Computed values

Compound, Space group, Case, Functional, Remark, Result
Li3AmP2, P-3m1, -, r2SCAN meta-GGA, -, ρλ figure of merit along the worst transport axis 101 ×10⁻¹⁶ Ω m²
Hg4S2SeTe, #160, -, DFT-LDA, without LO-TO splitting, maximum zone-center phonon frequency (no LO-TO splitting) 276 1/cm
C14H10O2, #2, -, r²SCAN + SOC, -, SOC-induced valence-band spin splitting 0.00 meV; spin-splitting coefficient α_VB 0.00 eV Å; conduction band spin-splitting energy 0.00 meV; linear spin-splitting coefficient of the conduction band 0.00 eV Å
PdSc3C, #74, -, r2SCAN meta-GGA, -, ΔE_f -0.68 eV/atom
Ca3Ag4Zn4, C2/m, -, r2SCAN meta-GGA, -, energy width ΔE of the hyperbolic window 0.00 eV; average interband ε₂ between 800 and 2500 nm 42
BiCuO3, Pnma, -, r2SCAN meta-GGA, -, Bi-projected ⟨ω_ph⟩ 110 1/cm; Cu-projected ⟨ω_ph⟩ 283 1/cm; O-projected ⟨ω_ph⟩ 428 1/cm
ScInTe3, Cmc21, "Pm on In's site, in the growth that favours it most", r²SCAN+rVV10 with HSE06 band edges, -, formation energy for E_F in the middle of the band gap 1.09 eV
Mn2SrN3, #63, biaxially strained by -1.5% in the (010) plane, MACE-MPA-0 (machine-learned potential), -, energy relative to the unstrained structure 2.376 meV per atom; mean in-plane stress σ_∥ (positive = tensile) -1.855 GPa
HfGeTe4, #36, -, Boltzmann equation in r²SCAN+rVV10, -, "off-diagonal share of the lattice thermal conductivity at room temperature from r2SCAN Boltzmann transport 1.00 %; lattice thermal conductivity anisotropy κ_max/κ_min at room temperature (dispersion-corrected r2SCAN) 6.66; lattice contribution to the thermal conductivity along the least conducting axis at room temperature, calculated by solving the BTE with the r²SCAN functional 0.96 W/m-K; mean phonon Γ/ω (r2SCAN+vdW, 300 K) 1.2 %; Tr(κ_L)/3 at room temperature from DFT (r2SCAN) and the Boltzmann transport equation 3.27 W/m-K"
SiC2N4(100) grown on ZrGeO4(001), -, -, r²SCAN+rVV10, -, work per unit area to separate the interface into two free surfaces 1.13 J m-2; minimum interfacial distance 1.68 Å; interface dipole Δ 1.13 eV
IGZO, #10, "Al_Zn defect, long-range-ordered alloy", HSE06 hybrid DFT, shallow levels aren't counted, lowest-energy charge state throughout the bandgap 1 e
Cu2MgSnSe4, P-42m, at 300 K, r2SCAN meta-GGA, -, median mean free path (MFP) of heat-conducting phonons 120 nm; median group velocity v_g of the heat carriers 2.0 km/s; median phonon scattering time for heat-carrying modes 59 ps
3R-NbS2, R3m, -, r2SCAN meta-GGA, -, plasma frequency for light polarized along a 3.49 eV; plasma frequency along the b axis 3.49 eV; unscreened plasma frequency along c 0.56 eV
As2O5, P212121, holes, HSE06 + SOC, "The holes are so heavy that they may hop rather than move in bands, which the calculation assumes", maximum PF/τ at room temperature 9.5 ×10¹⁰ W/(m K² s); maximum PF/τ at 600 K 14 ×10¹⁰ W/(m K² s); maximum PF/τ at 900 K 15 ×10¹⁰ W/(m K² s)
Cu3W, #194, using the WIr3 cell parameters, vdW-DF3-opt2, -, mean density of states in a window of roughly ±0.2 eV centred on E_F 0.832 states/eV per atom
VLa6N, #129, -, r2SCAN meta-GGA, -, largest site-resolved magnetic moment 2.30 μB; net magnetization 0.00 T; absolute DOS spin polarization at E_F 0.00 %; E(lowest non-FM order) − E(FM) -240 meV per magnetic atom
HfAg4, I4/m, -, r2SCAN meta-GGA, -, Hf-site V_zz -11.6 ×10²¹ V/m²; asymmetry parameter of the electric field gradient at Hf 0.00; size of the Hf NMR quadrupolar coupling C_Q 948 MHz; highest pure quadrupole resonance frequency of hafnium 203 MHz; Ag-site V_zz -3.08 ×10²¹ V/m²; asymmetry parameter of the electric field gradient at Ag 0.40
AlScTeO6, #149, -, r2SCAN meta-GGA, -, atomic volume 10.8 Å³/atom
AlCdCe3S7, #173, at 600 kelvin, r2SCAN meta-GGA, -, median mean free path (MFP) of heat-conducting phonons 16 nm; median group velocity v_g of the heat carriers 2.3 km/s; median phonon scattering time for heat-carrying modes 5.9 ps
GaAs0.75Sb0.25/AlAs0.75Sb0.25 on AlAs0.75Sb0.25(110), -, -, HSE06 + SOC, -, conduction band offset ΔE_c (positive if lower in GaAs0.75Sb0.25) 0.327 eV; valence band offset ΔE_v (positive if lower in AlAs0.75Sb0.25) 0.507 eV; computed band gap E_g of GaAs0.75Sb0.25 0.790 eV; computed band gap E_g of AlAs0.75Sb0.25 1.62 eV
Ta6Ca4O19, #197, positive charge carriers (holes), r²SCAN + SOC, -, maximum PF/τ at room temperature 11 ×10¹⁰ W/(m K² s); maximum PF/τ at 600 K 14 ×10¹⁰ W/(m K² s); maximum PF/τ at 900 K 14 ×10¹⁰ W/(m K² s)
Cmcm Sr3Sn2O7(100) on I4/m Ba2CaWO6(001), -, -, r²SCAN+rVV10 with HSE06 band edges, -, valence band offset ΔE_v (positive if lower in Ba2CaWO6) 0.09 eV; conduction band offset ΔE_c (positive if lower in Ba2CaWO6) -0.02 eV
Sc2ZnO4, #227, -, r2SCAN meta-GGA, -, energy above the hull (EAH) 41 meV per atom; E_coh 6.17 eV/atom; crystallographic density D_x 4.38 g cm⁻³
antimony(III) oxychloride, #14, "(010) surface, terminated by Sb over O, from the bulk band edges", r2SCAN meta-GGA, -, conduction band minimum below the vacuum level 2.92 eV